## Pb2SnZnS4 (Pm, monoclinic)
r2SCAN results
E_form: -0.59 eV per atom